Computed values

Task: estimate the HSE06 hybrid DFT result for AlAs2Ga2N [I-4m2].
Answer: formation energy -0.28 eV atom⁻¹

Q: What does r2SCAN+rVV10 give for C32H28F6N8O4Zn [P-1]?
A: The pressure coefficient of the band gap dE_g/dP is -63.0 meV/GPa, the theoretical volume deformation potential of the band gap aV is 0.84 eV, the theoretical volume deformation potential of the minimum direct band gap is 0.89 eV and the bulk modulus B is 13.3 GPa.

Q: What does r2SCAN meta-GGA give for AgF8KPd2 [P2/m]?
A: The E_hull is 64 meV/atom, the atomisation energy per atom is 3.28 eV atom⁻¹ and the mass density is 4.55 g cm⁻³.

Task: estimate the r2SCAN meta-GGA result for the ZrNi2Ga–GaAs(100) interface.
Answer: specific interfacial energy 0.36 J/m2

Task: estimate the r2SCAN meta-GGA result for Cu3In3S8Ta2 [C2].
Answer: volume 25.5 Å3/atom

Task: estimate the r2SCAN meta-GGA result for MnPt2Zr [I-4m2].
Answer: second-order elastic constant C11 264 GPa, second-order elastic constant C12 179 GPa, second-order elastic constant C13 136 GPa, second-order elastic constant C33 235 GPa, second-order elastic constant C44 83.3 GPa and second-order elastic constant C66 100 GPa

Q: What does r2SCAN+rVV10 with HSE06 band edges give for the Au(001)/anatase-structured TiO2(101) interface?
A: The Schottky barrier to the conduction band is 0.41 eV.
In the lab, Au on TiO2 shows a Schottky barrier for electrons of 1.1 eV (approximate).

Q: What does r2SCAN meta-GGA give for sodalite-type Al6O16Sr4W [I-43m]?
A: The E_hull is 22 meV/atom, the atomisation energy per atom is 6.25 eV atom⁻¹, the mass density is 3.65 g cm⁻³ and the ΔHf (incl. SOC) is -3.205 eV atom⁻¹.

Q: What does r2SCAN+rVV10 give for I-42d CdSnP2(101) on Pn-3m Cu2O(110), fit 2?
A: The ideal work of separation is 1.26 J/m2, the closest atomic contact across the interface is 2.23 angstrom and the interface dipole barrier is 0.248 eV.

Task: estimate the r2SCAN meta-GGA result for Hf3NSn [Cmcm].
Answer: shear elastic modulus 59 GPa and Young's modulus E 158 GPa

Q: What does r2SCAN meta-GGA give for a (120) slab of AgY3 [Pnma]?
A: The work function is 2.97 eV.

Q: What does r2SCAN meta-GGA give for bcc indium metal?
A: The smallest indium–indium separation d_min is 3.26 angstrom.

Task: estimate the PBEsol + spin-orbit coupling result for TiIrPtZn [I-4m2].
Answer: ħΩ_p 5.0 eV, Fermi-surface rms of the electron group velocity 0.65 ×10⁶ m/s, logarithmic moment ωln of the Eliashberg function 17 meV, Allen–Dynes root-mean-square phonon frequency ω2 21 meV, EPC constant λ × second moment of the phonon energy ⟨ω²⟩ 93 meV² and phonon energy ħω where cumulative λ(ω) reaches λ/2 16 meV

Task: estimate the r2SCAN with HSE06 band edges result for a nitrogen-for-oxygen substitution (N_{O}) in BaGa2Ge2O8 [P21/c] (4e (0.01, 0.08, 0.3), under optimal growth conditions for forming this defect).
Answer: energy of formation for net charge +2 with the electron chemical potential at the VBM 0.45 eV, energy of formation for net charge 0 with the electron chemical potential at the VBM 2.80 eV and energy of formation for net charge -1 with the electron chemical potential at the VBM 6.01 eV

Task: estimate the MS2 result for Zr6C [P-31m].
Answer: theoretical energy gap 0.00 eV

Task: estimate the SevenNet-l3i5 (machine-learned potential) result for ScZrMn4 [F-43m].
Answer: lowest zone-center optical phonon frequency (negative if imaginary) 104.9 cm-1

Q: What does r2SCAN+rVV10 with HSE06 band edges give for NdNbO4(010) (C2/c) on Si(110) (Fd-3m), coincidence cell 4 (remark: 4f levels left out)?
A: The VBO (film − the substrate) is -3.72 eV and the CBO (film − the substrate) is 0.353 eV.

Task: estimate the r2SCAN meta-GGA result for BiLuO4 [P21/c] (remark: elastically unstable).
Answer: second-order elastic constant C46 6.8 GPa

Q: What does rev-vdW-DF2 give for Bi2GeSe4 [Cm]?
A: The volume is 27.3 Å3/atom.

Q: What does r2SCAN meta-GGA give for AlCaCu [Pbcm]?
A: The abs. cross section per particle volume (small sphere in water, 400–700 nm) is 24 μm²/μm³ and the abs. cross section per particle volume (small sphere in water, 700–1350 nm) is 5.1 μm²/μm³.

Task: estimate the SevenNet-0 (machine-learned potential) result for I4Na2Se [I4/mmm].
Answer: volume 38.3 Å3/atom

Task: estimate the r2SCAN meta-GGA result for MoCoSi [P21/m].
Answer: Fermi-level density of states 0.56 per eV per atom

Q: What does r2SCAN meta-GGA give for Ba5Nb2O11 [C2/c]?
A: The formation energy is -2.97 eV atom⁻¹.

Task: estimate the r2SCAN meta-GGA result for AgGe2Sc [P4/mmm].
Answer: ⟨q_Bader⟩(Sc) 1.51 e, ⟨q_Bader⟩(Ag) -0.32 e and ⟨q_Bader⟩(Ge) -0.59 e

Task: estimate the r2SCAN meta-GGA result for Al11Ba [I41/amd].
Answer: Ba 5d contribution to N(EF) in states per eV per Ba atom 0.45 and Al 3p contribution to N(EF) in states per eV per Al atom 0.29

Q: What does r2SCAN meta-GGA give for Mg2SSn [R-3m]?
A: The Sn 5s contribution to N(EF) in states per eV per Sn atom is 0.043, the Sn 5p contribution to N(EF) in states per eV per Sn atom is 0.37 and the S 3p contribution to N(EF) in states per eV per S atom is 0.007.

Q: What does r2SCAN meta-GGA give for GdB2 [P6/mmm]?
A: The second-order elastic constant C11 is 278 GPa, the second-order elastic constant C12 is 85.0 GPa, the second-order elastic constant C13 is 76.0 GPa, the second-order elastic constant C33 is 325 GPa and the second-order elastic constant C44 is 155 GPa.

Task: estimate the r2SCAN+rVV10 result for amorphous Si94P6 oxide (remark: a learned potential made the glass).
Answer: harmonic vibrational heat capacity per unit mass at 100 K 0.259 J/g·K, harmonic vibrational heat capacity per unit mass at 150 K 0.407 J/g·K, harmonic vibrational heat capacity per unit mass at 200 K 0.533 J/g·K, harmonic vibrational heat capacity per unit mass at 250 K 0.640 J/g·K, harmonic vibrational heat capacity per unit mass at 300 K 0.731 J/g·K and harmonic vibrational heat capacity per unit mass at 400 K 0.871 J/g·K

Task: estimate the r2SCAN meta-GGA result for a (11-1) slab of GePt3 [C2/m] (Pt-terminated, with PtGe beneath).
Answer: outward relaxation of surface Pt atoms relative to the slab center -0.17 angstrom

Q: What does r2SCAN shifted to the HSE06 gap give for BrF6LiRb2 [Pmmn]?
A: The refractive index for 589 nm light polarised parallel to the a-axis is 1.66, the b-axis refractive index at 589 nm is 1.67 and the nc(589 nm) is 1.42.

Task: estimate the r2SCAN meta-GGA result for GaMnV2 [Immm].
Answer: net magnetization 0.00 μB per atom

Task: estimate the HSE06 hybrid DFT result for AuBaS3Y [Cmcm].
Answer: theoretical minimum direct band gap 2.65 eV, bandgap calculated with spin–orbit coupling (SOC) 2.46 eV and theoretical direct gap Eg,dir with spin-orbit coupling included 2.61 eV